Computed values

K2TiMoO6 [P4/mmm]
functional: DFT (PBE)
conventional cell volume (10 atoms): 123.6 Å³

NaSr6Ni3O12 [R32]
functional: r2SCAN meta-GGA
conventional cell volume (hexagonal axes): 854.7 Å³
number of formula units Z: 3
volume per atom: 12.95 Å³

H5NCl2 [Imm2, orthorhombic]
functional: PBEsol+D3(BJ)
conventional cell volume (Z = 2): 205.8 Å³

ZrMo2O8 [P-3m1]
functional: r2SCAN+D3(BJ)
conventional cell volume (11 atoms): 172.0 Å³
volume per atom: 15.63 Å³

CsCrW2O8 [P-3m1, trigonal]
functional: r2SCAN+U
conventional cell volume: 226.4 Å³
number of formula units Z: 1

CrTi3O6 [Ia-3]
functional: r2SCAN+U+rVV10
conventional cell volume (Z = 8): 854.4 Å³
volume per atom: 10.68 Å³

In2Al2As3Sb [R3m, rhombohedral]
functional: rev-vdW-DF2
conventional cell volume (hexagonal axes): 673.8 Å³
number of formula units Z: 3

Zr3Se2 [I4/mmm, tetragonal]
functional: DFT (PBEsol)
conventional cell volume (10 atoms): 208.2 Å³
volume per atom: 20.82 Å³

PdNi [P-3m1]
functional: MEAM (force field)
conventional cell volume (4 atoms): 52.48 Å³

SnGeSe3 [P-31m, trigonal]
functional: r2SCAN+rVV10
conventional cell volume (10 atoms): 260.1 Å³
volume per atom: 26.01 Å³

CrNiP [Pnma, orthorhombic]
functional: r2SCAN meta-GGA
conventional cell volume (Z = 4): 142.1 Å³

VRu2O6 [C2/c]
functional: PBE+U
conventional cell volume (Z = 4): 388.1 Å³

V2Ru3Ir3 [P-6m2, hexagonal]
functional: r2SCAN meta-GGA
conventional cell volume: 108.8 Å³
number of formula units Z: 1

MgXeF4 [P4/mmm]
functional: DFT (PBE)
conventional cell volume (6 atoms): 133.9 Å³

MnVF8 [P2_1, monoclinic]
functional: r2SCAN+U+rVV10
conventional cell volume: 275.4 Å³
number of formula units Z: 2

BN [P-6m2, hexagonal]
functional: DFT-LDA
conventional cell volume (4 atoms): 34.53 Å³

Si2IBr4 [P-1]
functional: r2SCAN+D3
conventional cell volume: 499.1 Å³
number of atoms in the cell: 14

CaTiF6 [Fm-3m, cubic]
functional: r2SCAN+D3(BJ)
conventional cell volume: 555.9 Å³
number of atoms in the cell: 32
volume per atom: 17.37 Å³

CaSc2Pd4Ge4 [Immm, orthorhombic]
functional: r2SCAN meta-GGA
conventional cell volume: 387.6 Å³
number of formula units Z: 2
volume per atom: 17.62 Å³

ZrI4 [P2/c, monoclinic]
functional: PET-OMAD-S+D3(BJ) (machine-learned potential)
conventional cell volume: 353.3 Å³
number of atoms in the cell: 10
volume per atom: 35.33 Å³

Sc5In2N7 [C2/m]
functional: SevenNet-l3i5 (machine-learned potential)
conventional cell volume: 335.3 Å³
number of formula units Z: 2

monoclinic K3Fe(CN)6 [P2_1/c, monoclinic]
functional: r2SCAN meta-GGA
conventional cell volume: 582.4 Å³
number of atoms in the cell: 32

Ba3Fe3N5 [P-1, triclinic]
functional: r2SCAN meta-GGA
conventional cell volume: 372.0 Å³
number of formula units Z: 2

Ag3TeSe4 [Cmmm, orthorhombic]
functional: DFT (PBEsol)
conventional cell volume (Z = 2): 339.5 Å³

C2H6Cd [P21/c]
functional: rVV10
conventional cell volume (18 atoms): 188.3 Å³

WMnCoGa [I4/mmm]
functional: AM05
conventional cell volume: 196.0 Å³
number of formula units Z: 4

LaAl [Cmcm, orthorhombic]
functional: DFT (PBE)
conventional cell volume: 425.0 Å³
number of atoms in the cell: 16

ZnSiO3 [Amm2, orthorhombic]
functional: rigid-ion Morse (force field)
conventional cell volume (10 atoms): 126.6 Å³

tetragonal YNbO4
functional: DFT (PBEsol)
conventional cell volume (Z = 4): 291.1 Å³

TaTiFe4 [F-43m, cubic]
functional: r2SCAN meta-GGA
remark: doubtful
conventional cell volume (24 atoms): 318.3 Å³
volume per atom: 13.26 Å³

CaMnSnO4 [Imma, orthorhombic]
functional: rigid-ion Morse (force field)
conventional cell volume: 388.2 Å³
number of formula units Z: 4
volume per atom: 13.86 Å³

PdNiGe [P4/nmm]
functional: PET-OMAD-S (machine-learned potential)
conventional cell volume (6 atoms): 79.53 Å³
volume per atom: 13.25 Å³